Calculated properties

## monoclinic BaIn2Sn8 (C2/m, monoclinic)
DFT (r2SCAN) results
E_hull: 142 meV/atom
atomisation energy per atom: 3.06 eV per atom
density of states at the Fermi level: 0.41 per eV per atom
band value of the electronic specific heat coefficient: 10.8 mJ/(mol K²)
mass per unit volume: 6.52 g/cm^3
formation energy with SOC: -0.068 eV per atom

## hexagonal Y3Mg3Zn2Ga (P-62m, hexagonal)
DFT (r2SCAN) results
E_hull: 42 meV/atom
atomisation energy per atom: 2.96 eV per atom
density of states at the Fermi level: 0.63 per eV per atom
band value of the electronic specific heat coefficient: 13.41 mJ/(mol K²)
mass per unit volume: 4.39 g/cm^3

## BaSrMn2O6 (P63/mmc)
r²SCAN+U results
vibrational entropy S_vib at T = 50 K: 14 J/(mol K)
vibrational entropy S_vib at T = 100 K: 53 J/(mol K)
vibrational entropy S_vib at T = 200 K: 135 J/(mol K)
vibrational entropy S_vib at T = 298 K: 205 J/(mol K)
vibrational entropy S_vib at T = 600 K: 356 J/(mol K)
vibrational entropy S_vib at T = 1000 K: 478 J/(mol K)

## hexagonal MnCoSi (P-62m, hexagonal)
DFT (r2SCAN) results
E_hull: 24 meV/atom
atomisation energy per atom: 4.65 eV per atom
density of states at the Fermi level: 0.51 per eV per atom
band value of the electronic specific heat coefficient: 3.63 mJ/(mol K²)
mass per unit volume: 6.55 g/cm^3

## tetragonal LaRh2B2O (I4/mmm, tetragonal), shear strain of +1.5% between the [110] and [001] directions
PBEsol+DMFT results
Sommerfeld constant: 5.040 mJ/(mol K²)

## C54 TiSi2
r²SCAN, harmonic results
upper edge divided by lower edge of the lowest-frequency gap in the r2SCAN phonon spectrum (set to 1 without a gap): 1
zero-point energy (r2SCAN): 52.3 meV/atom
entropy of lattice vibrations at 298 K at the r2SCAN level: 61.2 J/(mol K)
experiment: standard entropy 61.1 J/(mol K) (298.15 K)

## monoclinic RuPSe (P2_1/c, monoclinic)
DFT (r2SCAN) results
constant-volume heat capacity at 50 K: 7.5 J/(mol K)
constant-volume heat capacity at 100 K: 30.0 J/(mol K)
constant-volume heat capacity at 200 K: 56.4 J/(mol K)
constant-volume heat capacity at 298 K: 65.4 J/(mol K)
constant-volume heat capacity at 600 K: 72.3 J/(mol K)
constant-volume heat capacity at 1000 K: 73.8 J/(mol K)

## Ba3Pd2Sb3 (Cmcm)
r²SCAN+rVV10 results
E_hull: 20 meV/atom
atomisation energy per atom: 4.06 eV per atom
density of states at the Fermi level: 0.22 per eV per atom
band value of the electronic specific heat coefficient: 4.16 mJ/(mol K²)
mass per unit volume: 6.53 g/cm^3
formation energy with SOC: -1.060 eV per atom

## glassy As15Se85
r²SCAN+rVV10 results
remark: a learned potential made the glass
vibrational entropy at room temperature: 5.29 k_B per atom
E_ZPE: 24.8 meV/atom

## orthorhombic Y3Ni2Cu9 (Immm, orthorhombic)
DFT (r2SCAN) results
E_hull: 44 meV/atom
atomisation energy per atom: 4.24 eV per atom
density of states at the Fermi level: 0.46 per eV per atom
band value of the electronic specific heat coefficient: 15.0 mJ/(mol K²)
mass per unit volume: 7.48 g/cm^3

## tetragonal HfTi2CuN (P4/mmm, tetragonal)
DFT (r2SCAN) results
E_hull: 92 meV/atom
atomisation energy per atom: 5.74 eV per atom
density of states at the Fermi level: 0.55 per eV per atom
band value of the electronic specific heat coefficient: 6.40 mJ/(mol K²)
mass per unit volume: 8.10 g/cm^3
formation energy with SOC: -0.854 eV per atom

## triclinic YbTiF6 (P-1, triclinic)
r²SCAN+U results
E_hull: 17 meV/atom
density of states at the Fermi level: 0.79 per eV per atom
band value of the electronic specific heat coefficient: 14.80 mJ/(mol K²)
mass per unit volume: 4.24 g/cm^3

## Nb2SeS (Pmm2)
PBEsol+DMFT results
Sommerfeld constant: 6.548 mJ/(mol K²)

## C16 Zr2Ni, spin-orbit: if heavy
r²SCAN with the coupling to phonons results
r2SCAN electronic specific heat coefficient γ, including any spin-orbit correction: 13.07 mJ/(mol K²)
experiment: Sommerfeld coefficient 14.55 mJ/(mol K²) (CuAl2 type)

## monoclinic Ca2ZnGe2 (C2/m, monoclinic)
DFT (r2SCAN) results
E_hull: 41 meV/atom
atomisation energy per atom: 3.32 eV per atom
density of states at the Fermi level: 0.13 per eV per atom
band value of the electronic specific heat coefficient: 1.55 mJ/(mol K²)
mass per unit volume: 4.37 g/cm^3

## anti-ThCr2Si2-type Gd2BiO2
r²SCAN, harmonic results
upper edge divided by lower edge of the lowest-frequency gap in the r2SCAN phonon spectrum (set to 1 without a gap): 1.57
zero-point energy (r2SCAN): 43.2 meV/atom
entropy of lattice vibrations at 298 K at the r2SCAN level: 161.0 J/(mol K)